Formula, Symmetry, Case, Method, Computed smallest direct gap [eV]
Cd4SSe3, R3m, -, HSE06 hybrid DFT, 1.526
ZrSSe, No. 156, +3% biaxial strain in the (0001) plane, r²SCAN+rVV10, 1.390
Ga2SSeTe, No. 8, "(010) face, 7.8 Å film", HSE06 hybrid DFT, 2.723
Hf2LiN3, No. 164, -, DFT (PBEsol), 2.659
t-VLaO4, -, -, PBEsol0, 5.320
half-Heusler PdYSb, -, -1.2% biaxial strain in the (001) plane, B3LYP, 1.706
NaBrF2, No. 194, at 4 GPa, evGW0@PBEsol, 5.132
Rb4AgH5, R-3m, -, HSE06 hybrid DFT, 2.618